According to DFT (LDA), MgZr3 (P-6m2) has a cell volume V (4 atoms) of 86.50 Å³.

According to DFT (PBEsol), Ti3In intermetallic (P4/mmm, no. 123) has a cell volume V (Z = 1) of 70.41 Å³.